DFT results

Calculations on the Co4Ni(0 0 1) surface [Immm] (thickness t = 12.2 Å) with PBEsol+DMFT yield an electronic heat capacity coefficient γ of 82.25 mJ/(mol K²).
With r2SCAN, we obtain for KYBeF6 [P21/m] an isochoric heat capacity (50 K) of 38.7 J/(mol K), an isochoric heat capacity (100 K) of 92.7 J/(mol K), an isochoric heat capacity (200 K) of 153.0 J/(mol K), an isochoric heat capacity (298 K) of 180.9 J/(mol K), an isochoric heat capacity (600 K) of 210.6 J/(mol K) and an isochoric heat capacity (1000 K) of 218.7 J/(mol K).
With r2SCAN, we obtain for BiCu2O2(AsO4) [Pnma] an isochoric heat capacity (50 K) of 39 J/(mol K), an isochoric heat capacity (100 K) of 90 J/(mol K), an isochoric heat capacity (200 K) of 156 J/(mol K), an isochoric heat capacity (298 K) of 192 J/(mol K), an isochoric heat capacity (600 K) of 231 J/(mol K) and an isochoric heat capacity (1000 K) of 242 J/(mol K).
With r2SCAN, we obtain for Ni6RuPt [P4/mmm] an energy above hull of 57 meV/atom, a cohesive energy of 4.97 eV/atom, a states at Fermi level of 1.04 per eV per atom, an unenhanced Sommerfeld coefficient of 19.68 mJ/(mol K²), a density of 11.43 g/cm³ and a formation energy with spin-orbit coupling of 0.014 eV/atom.
Calculations on Zn6InGa12 [R-3m] with r2SCAN yield an energy above hull of 102 meV/atom, a cohesive energy of 2.28 eV/atom, a states at Fermi level of 0.37 per eV per atom, an unenhanced Sommerfeld coefficient of 16.5 mJ/(mol K²) and a density of 6.54 g/cm³.
With r2SCAN, we obtain for Sr2NiZn3Ga4 [P-4m2] an energy above hull of 73 meV/atom, a cohesive energy of 2.78 eV/atom, a states at Fermi level of 0.48 per eV per atom, an unenhanced Sommerfeld coefficient of 11.2 mJ/(mol K²) and a density of 6.02 g/cm³.
Calculations on MnH2 [I4/mmm] (at 15 GPa) with PBEsol+DMFT (remark: not the ground state) yield an electronic heat capacity coefficient γ of 12.024 mJ/(mol K²).
With r2SCAN, we obtain for Ga2SiO4F2 [Pnma] an isochoric heat capacity (50 K) of 13.5 J/(mol K), an isochoric heat capacity (100 K) of 52.2 J/(mol K), an isochoric heat capacity (200 K) of 117.9 J/(mol K), an isochoric heat capacity (298 K) of 156.6 J/(mol K), an isochoric heat capacity (600 K) of 201.6 J/(mol K) and an isochoric heat capacity (1000 K) of 215.1 J/(mol K).
With r2SCAN, we obtain for ThZn4Ga3 [P4/mmm] an energy above hull of 0.0 meV/atom, a cohesive energy of 2.86 eV/atom, a states at Fermi level of 0.20 per eV per atom, an unenhanced Sommerfeld coefficient of 3.68 mJ/(mol K²), a density of 8.09 g/cm³ and a formation energy with spin-orbit coupling of -0.317 eV/atom.
Calculations on Yb5Pt2 [C2/c] with r2SCAN yield an energy above hull of 0.0 meV/atom, a cohesive energy of 3.96 eV/atom, a states at Fermi level of 0.87 per eV per atom, an unenhanced Sommerfeld coefficient of 14.28 mJ/(mol K²), a density of 11.15 g/cm³ and a formation energy with spin-orbit coupling of -0.891 eV/atom.
Calculations on NbV6Mo3 [P21/m] with r2SCAN yield an energy above hull of 41 meV/atom, a cohesive energy of 5.20 eV/atom, a states at Fermi level of 0.99 per eV per atom, an unenhanced Sommerfeld coefficient of 23.3 mJ/(mol K²) and a density of 7.90 g/cm³.
Calculations on Ba8PtGa2 [C2/m] with r2SCAN+rVV10 yield an energy above hull of 42 meV/atom, a cohesive energy of 3.07 eV/atom, a states at Fermi level of 0.63 per eV per atom, an unenhanced Sommerfeld coefficient of 16.4 mJ/(mol K²), a density of 4.47 g/cm³ and a formation energy with spin-orbit coupling of -0.329 eV/atom.